Calculated properties

r2SCAN+rVV10 run on TlZnInSe3 (P21/m) finished: thallium 6s occupation number per atom = 1.9, mean energy of the filled thallium 6s states measured from the valence band edge = -4.47 eV, thallium 6p occupation number per atom = 0.9, zinc 3d occupation number per atom = 10, mean energy of the filled zinc 3d states measured from the valence band edge = -6.68 eV, indium 5s occupation number per atom = 1.0
r2SCAN+rVV10 run on BaFrPS₄ (Pnma, No. 62) finished: average atomic basin volume of francium from Bader analysis = 40.0 Å3, average atomic basin volume of barium from Bader analysis = 26.8 Å3, average atomic basin volume of phosphorus from Bader analysis = 9.8 Å3, average atomic basin volume of sulfur from Bader analysis = 31.2 Å3
r2SCAN meta-GGA run on TaLa₆O₁₂ (R3̄, No. 148) finished: magnetization M = 0.05 μ_B/atom
r2SCAN meta-GGA run on Ca3GeO5 (P-43m) finished: volume = 14.3 Å^3/atom
PBEsol, with HSE06's band energies run on BeCdTe₂ (P4̄m2, No. 115), carriers: holes finished: hole mobility μh along the most favorable axis, calculated with full matrix elements = 330 cm2/V·s, μh ⊥ c (tetragonal, trigonal or hexagonal) = 330 cm2/V·s, μh along c (tetragonal, trigonal or hexagonal) = 210 cm2/V·s, hole mobility weighted by the density-of-states effective mass to the power 3/2 = 45 cm2/V·s, hole transport relaxation time τh = 53 fs, absolute value of the Seebeck coefficient S at p = 10¹⁸ cm⁻³ (p-type, same model) = 310 μV K⁻¹
r2SCAN shifted to the HSE06 gap run on LiK₂RbH₄ (Cmcm, No. 63) finished: refractive index at 589 nm for light polarized along a = 1.65, refractive index nb at 589 nm = 1.64, index of refraction for c-polarized light (589 nm) = 1.63
r2SCAN + SOC run on V2PtN (P63/mmc) finished: local orbital moment on V for spin quantisation along the c axis = -0.001 μB
r2SCAN meta-GGA run on LaSrAsS (R3m, No. 160) finished: ordinary refractive index = 2.839, index of refraction for c-polarized light = 2.602
r2SCAN meta-GGA run on ScCo (Pm-3m) finished: shear modulus G = 66 GPa, Young's modulus of elasticity = 163 GPa
r2SCAN meta-GGA run on Na3VO4 (Pmn21), (230) surface finished: specific surface energy = 0.43 J/m^2
GGA-PBEsol run on CuAl3As2Se2 (P-4m2) (remark: doubtful) finished: total (electronic + ionic) dielectric constant = 11.0
HSE06 hybrid DFT run on TaHf₃Ca₃N₈ (R3̄m, No. 166) finished: calculated band gap Eg = 0.00 eV
r2SCAN meta-GGA run on Sn₂GaY₂ (C2/m, No. 12), 119Sn nuclear gamma resonance (NGR) spectrum finished: mean IS (vs. CaSnO₃ or SnO₂) = 1.88 mm/s
r2SCAN meta-GGA run on GaScY₂N (P4/mmm, No. 123) finished: Im ε_inter at ħω = 3 eV = 13, Im ε_inter at ħω = 5 eV = 6.4
r2SCAN meta-GGA run on nickel germanide (NiGe) (C2/m, No. 12) finished: Im ε_inter at ħω = 0.5 eV = 65, Im ε_inter at ħω = 0.75 eV = 36, Im ε_inter at ħω = 1 eV = 28, Im ε_inter at ħω = 1.25 eV = 24, Im ε_inter at ħω = 1.5 eV = 21, Im ε_inter at ħω = 2 eV = 18
r2SCAN+rVV10 run on C₉H₁₀N₂ (P2₁, No. 4) finished: effective mass of electrons = 1.50 m0
HSE03 run on Rh₅Mg (P6̄2m, No. 189), +2% biaxial strain in the (0001) plane, other dimensions held finished: density of states within about 0.2 eV of the Fermi energy = 0.831 states/eV per atom, strain energy per atom = 16.30 meV atom⁻¹, average in-plane normal stress (+ tensile, − compressive) = 8.799 GPa
r2SCAN meta-GGA run on AgCaGe₂O₆ (C2/c, No. 15) finished: ΔHf = -1.79 eV/atom
HSE06 hybrid DFT run on ZnLi₂SiSe₄ (I4̄, No. 82) finished: calculated band gap Eg = 3.75 eV
r2SCAN meta-GGA run on BiAuMgTe₃ (P2₁/m, No. 11) finished: ΔHf = -0.38 eV/atom
r2SCAN meta-GGA run on WTa₁₀ (C2/m, No. 12) finished: tantalum 5d occupation number per atom = 4.0, normalized first moment of the occupied Ta 5d projected density of states about EF = -1.78 eV, tungsten 5d occupation number per atom = 5.0, normalized first moment of the occupied W 5d projected density of states about EF = -1.94 eV
HSE06 hybrid DFT run on Sr₃GeSe₄ (Pmn2₁, No. 31) finished: calculated band gap Eg = 2.51 eV
r2SCAN meta-GGA run on PdFr₂S₂ (Immm, No. 71) finished: r2SCAN-calculated gap in the absence of spin-orbit effects = 1.21 eV
r2SCAN meta-GGA run on Cs₄SiGeS₆ (Cm, No. 8), at 8 GPa (remark: without LO-TO splitting) finished: highest phonon wavenumber at q = 0 (without LO–TO splitting) = 620 cm-1
r2SCAN meta-GGA run on ZnCd₂S₃ (Imm2, No. 44) finished: principal EFG component Vzz at the Cd site = -1.49 ×10²¹ V/m², asymmetry parameter η of the Cd EFG tensor = 0.23, principal EFG component Vzz at the Zn site = -1.07 ×10²¹ V/m², asymmetry parameter η of the Zn EFG tensor = 0.94, magnitude of the Zn quadrupole coupling constant = 3.16 MHz, highest Zn NQR frequency = 0.842 MHz
r2SCAN meta-GGA run on ordered Hg₀.₇₅Cd₀.₂₅F₂ (Pm3̄m, No. 221) finished: first-neighbor distance r(Cd–F) = 2.35 Å, first-neighbor distance r(Hg–F) = 2.40 Å
r2SCAN meta-GGA run on Sn₄RhMg (I4/mcm, No. 140) finished: B0 = 70 GPa
r2SCAN meta-GGA run on Al₂Ga₃P₃S₃ (Pmm2, No. 25) finished: highest linear electro-optical (Pockels) coefficient = 1.93 pm/V, max. electro-optic FOM (n³r) = 33.7 pm/V, largest n³r divided by the dielectric constant along the field = 3.51 pm/V
r2SCAN meta-GGA run on Ga₃Hf (Pm3̄m, No. 221) finished: principal EFG component Vzz at the Hf site = 0.00 ×10²¹ V/m², principal EFG component Vzz at the Ga site = 7.85 ×10²¹ V/m², asymmetry parameter η of the Ga EFG tensor = 0.00, magnitude of the Ga quadrupole coupling constant = 32.5 MHz, highest Ga NQR frequency = 16.2 MHz
HSE06 hybrid DFT run on Pa2SCl8 (C2/m) finished: calculated band gap Eg = 2.66 eV
r2SCAN meta-GGA run on SrCuZnP₂O₈ (P1̄, No. 2) finished: hole effective mass at 2° from the a axis = 2.9 m0, effective mass of holes at 12° to the b-axis = 46 m0
PET-MAD-S 1.6+D3(BJ) (machine-learned potential) run on Bi₃Al₃Cd₂ZnTe₃ (Cm, No. 8) finished: volume = 32.0 Å^3/atom